Simulation summary

Crystal & Space group & Case & Method & Remark & Result \\
\hline
SiSe & Pnma & - & r2SCAN+D4 & - & a-axis lattice thermal conductivity at 300 K (r2SCAN, phonon BTE) 0.98 W/mK; lattice thermal conductivity along the b axis at 300 K (BTE, r2SCAN) 7.40 W/mK; c-axis lattice thermal conductivity at 300 K from the Boltzmann transport equation with r2SCAN 2.39 W/mK; four-phonon scattering fraction for heat-carrying modes at 300 K from the Boltzmann transport equation with r2SCAN 18.0 %; Λ$_{50}$ at 300 K (phonon BTE, r2SCAN) 10.2 nm; isotopically pure average lattice thermal conductivity at 300 K (r2SCAN, BTE) 3.67 W/mK \\
BaUO$_4$ & Pbcm, no. 57 & temperature: 600 & r2SCAN+U & - & largest principal value of the r2SCAN+U BTE lattice thermal conductivity tensor at 600 K 1.85 W/mK; orientation-averaged κ$_{ph}$ at 600 K with all elements monoisotopic (Boltzmann transport, r2SCAN with a Hubbard U correction) 1.58 W/mK; Γ$_{4ph}$/Γ$_{total}$ of heat-carrying phonons at 600 K (r2SCAN+U, BTE) 20.0 %; phonon mean free path at 50% cumulative lattice thermal conductivity at 600 K (BTE, r2SCAN+U) 3.0 nm; lattice thermal conductivity along the a axis at 600 K from the Boltzmann transport equation with r2SCAN+U 1.22 W/mK; r2SCAN+U phonon thermal conductivity in the b direction at 600 K from the Boltzmann transport equation 1.67 W/mK \\
BaV$_2$O$_6$ & P$\bar{3}$1m, no. 162 & - & r2SCAN with spin–orbit coupling & - & undoped electrical conductivity over relaxation time along the a axis at 900 K 0.00017 ×10¹⁸ per Ω m s; relaxation-time-normalized electrical conductivity of the undoped crystal parallel to the c axis at 900 K 6e-05 ×10¹⁸ per Ω m s \\
YCl & C2/m, no. 12 & - & rVV10 & - & lattice constant a 6.461 angstrom; lattice constant b 3.730 angstrom; unit-cell parameter c 9.528 angstrom; mass density 3.693 g/cc; average nearest-neighbour interatomic distance 2.787 angstrom; avg. distance from Y to its 3 NNs 2.787 angstrom \\
amorphous Zr$_{22.6}$Ga$_{8.3}$Ti$_{3.8}$O$_{65.3}$ & - & - & r2SCAN meta-GGA & a learned potential made the glass & zero-frequency dielectric constant 21.016 \\
Cd$_3$Zn$_4$O$_7$ & R3m, no. 160 & - & SevenNet-l3i5 (machine-learned potential) & - & formation energy per atom -1.20 eV atom⁻¹ \\
HfTe$_6$Cl$_6$ & Pbcm, no. 57 & - & r2SCAN+rVV10 & - & convex hull distance ΔE$_{hull}$ 0.0 meV per atom; atomization energy per atom 3.29 eV atom⁻¹; mass density 4.88 g/cc; spin-orbit-corrected formation energy per atom -1.011 eV atom⁻¹ \\
Cm(BF4)3 & P63/m & - & r2SCAN shifted to the HSE06 gap & - & refractive index in the long-wavelength limit 1.39; optical permittivity ε$_{opt}$ 1.92; optical constant n at 589 nm 1.39; zero-frequency electronic birefringence Δn(0) 0.001; birefringence at a wavelength of 589 nm 0.002; Abbe coefficient 130 \\
LaMgPtAl & Cmc21 & - & r2SCAN meta-GGA & - & shortest Pt–Al distance 2.65 angstrom; shortest Mg–Pt distance 2.67 angstrom; shortest La–Pt distance 2.90 angstrom \\
RhTi2Te4 & C2/m & - & r2SCAN meta-GGA & - & magnetization M 0.00 μB/atom \\
Al$_3$P$_2$As & P$\bar{4}$m2, no. 115 & - & r2SCAN meta-GGA & - & lowest zone-center optical phonon frequency (negative if imaginary) 81.47 cm⁻¹; mean κ$_{lat}$ (T = 300 K) 49.24 W/mK; lattice contribution to the thermal conductivity normal to the c axis at 300 K 58.99 W/mK; lattice thermal conductivity κ$_L$ along c at 300 K 29.76 W/mK; isotopically pure lattice thermal conductivity κ$_{pure}$ at 300 K, averaged over x, y and z 49.24 W/mK \\
Fr$_2$PdCl$_6$ & Fm$\bar{3}$m, no. 225 & - & r2SCAN+rVV10 & - & convex hull distance ΔE$_{hull}$ 0.0 meV per atom; mass density 4.65 g/cc; spin-orbit-corrected formation energy per atom -1.496 eV atom⁻¹ \\
Hf$_2$Ta$_2$C$_3$ & R$\bar{3}$m, no. 166 & (10$\bar{1}$4) face & DFT-LDA & - & surface formation energy 3.04 J m-2 \\
Sc$_6$Zn$_5$Si & Cmmm, no. 65 & V$_\text{Sc}^{×}$ center (8-fold site), 36-atom cell, from the pure elements & PET-OMat-S (machine-learned potential) & - & defect formation energy 1.99 eV \\
C$_{14}$H$_{22}$Cu$_3$O$_{16}$S$_2$ & P$\bar{1}$, no. 2 & - & r2SCAN+rVV10 & - & magnetic transition temperature (MFA) 83 K; Curie-Weiss temperature θ$_{CW}$ -26 K; magnon bandwidth W 58 meV; maximum spin-wave velocity 11 km s⁻¹ \\
KCu$_2$Br$_2$Cl & Cmcm, no. 63 & - & HSE06 hybrid DFT & - & calculated energy band gap 3.54 eV \\